DFT results

Task: estimate the r2SCAN result for ZnS (zinc(II) sulfide) (P3m1).
Answer: unit cell volume (Z = 8) 312.8 Å³

Q: What does r2SCAN give for MgMnCr2Se6 (R3)?
A: The unit cell volume (hexagonal axes, 30 atoms) is 619.8 Å³.

Q: What does PBE give for CdPtCl6 (R-3)?
A: The unit cell volume (hexagonal axes) is 553.4 Å³, the number of atoms in the cell is 24 and the volume per atom is 23.06 Å³.

Q: What does SevenNet-l3i5 (machine-learned potential) give for Mg3CdF8 (P2/m)?
A: The unit cell volume (12 atoms) is 149.6 Å³.

Q: What does PBEsol give for hafnium indium carbide MAX phase (P63/mmc)?
A: The unit cell volume is 137.6 Å³ and the number of formula units Z is 2.

Task: estimate the SevenNet-0 (machine-learned potential) result for Hf6Al2C (Fm-3m).
Answer: unit cell volume (Z = 4) 677.3 Å³ and volume per atom 18.81 Å³

Task: estimate the HSE06 result for MgAlInSiO6 (R3).
Answer: unit cell volume (hexagonal axes, 30 atoms) 287.3 Å³

Task: estimate the r2SCAN result for LaGaAl (P3m1).
Answer: unit cell volume 371.8 Å³ and number of formula units Z 5

Q: What does PET-MAD-S 1.6 (machine-learned potential) give for Y3ScIn4Al4N12 (P3m1)?
A: The unit cell volume (24 atoms) is 276.3 Å³.

Task: estimate the r2SCAN+rVV10 result for LiTiCl4 (Fmmm).
Answer: unit cell volume 1029 Å³ and number of formula units Z 8

Task: estimate the r2SCAN+U result for NiV3(PO4)6 (P1).
Answer: unit cell volume 420.2 Å³ and number of atoms in the cell 34

Task: estimate the r2SCAN+rVV10 result for stibioclaudetite (SbAsO3).
Answer: unit cell volume (Z = 4) 317.2 Å³

Q: What does r2SCAN give for Zr4Rh (Cc)?
A: The unit cell volume is 420.8 Å³ and the number of formula units Z is 4.

Task: estimate the LDA result for Ga2Te5 (I4/m).
Answer: unit cell volume 405.9 Å³ and number of atoms in the cell 14

Q: What does r2SCAN+rVV10 give for rhombohedral boron nitride?
A: The unit cell volume (hexagonal axes, 6 atoms) is 52.49 Å³ and the volume per atom is 8.748 Å³.

Task: estimate the r2SCAN+D3(BJ) result for NbV2S6 (P-31m).
Answer: unit cell volume 164.8 Å³, number of atoms in the cell 9 and volume per atom 18.31 Å³

Task: estimate the BEEF-vdW result for SrCd2Bi2 (P-3m1).
Answer: unit cell volume 173.8 Å³ and number of atoms in the cell 5

Task: estimate the HSE06 result for Mg3CdS4 (R-3m).
Answer: unit cell volume (hexagonal axes, 24 atoms) 437.8 Å³

Task: estimate the r2SCAN+rVV10 result for HgTe7 (P3121).
Answer: unit cell volume 800.4 Å³ and number of formula units Z 3

Task: estimate the vdW-DF-C09 result for LiNbS2 (P-6m2).
Answer: unit cell volume 64.05 Å³ and number of formula units Z 1

Q: What does r2SCAN+D3(BJ) give for Ga2Te3Se2 (C2/m)?
A: The unit cell volume is 408.3 Å³ and the number of formula units Z is 2.

Task: estimate the r2SCAN result for TiNbB2 (Amm2).
Answer: unit cell volume (Z = 2) 87.92 Å³ and volume per atom 10.99 Å³

Q: What does HSE06+D3(BJ) give for Cu2Se3 (R-3m)?
A: The unit cell volume (hexagonal axes) is 248.8 Å³ and the number of formula units Z is 3.

Q: What does PBEsol give for Co3Ni3In2 (R3m)?
A: The unit cell volume (hexagonal axes) is 302.5 Å³ and the number of atoms in the cell is 24.

Task: estimate the PBEsol result for BaPdH3 (Pm-3m).
Answer: unit cell volume (5 atoms) 60.50 Å³

Task: estimate the r2SCAN result for La2AcPo3 (P-3m1).
Answer: unit cell volume 227.3 Å³ and number of atoms in the cell 6

Task: estimate the r2SCAN result for Li3PS4 (lithium tetrathiophosphate) (P-43m).
Answer: unit cell volume 156.5 Å³ and number of atoms in the cell 8

Q: What does r2SCAN give for YAsS (P4/nmm)?
A: The unit cell volume is 124.0 Å³ and the number of atoms in the cell is 6.

Q: What does r2SCAN give for Mg3Br5F (P31m)?
A: The unit cell volume is 238.1 Å³ and the number of formula units Z is 1.

Q: What does HSE06 give for Mg4RuCu3 (P4/mmm)?
A: The unit cell volume is 122.7 Å³ and the number of atoms in the cell is 8.

Q: What does r2SCAN give for ScMgPd2 (P4/mmm)?
A: The unit cell volume (Z = 1) is 67.48 Å³.

Task: estimate the LDA result for TiCuAl4 (P4/mmm).
Answer: unit cell volume (6 atoms) 103.4 Å³ and volume per atom 17.23 Å³